Calculated properties

According to PBEsol, LaMnSiN (P4/nmm) (no spin) has a unit cell dimension a of 3.765 angstrom, a unit-cell edge length c of 8.506 angstrom, a volumetric mass density of 6.499 g/cm3 and an average distance from each atom to its closest neighbor of 2.089 angstrom.